1. tetragonal Mg2HfGa in P4/mmm, #123: MACE-MPA-0 (machine-learned potential) unit cell volume 78.06 Å³, number of formula units Z 1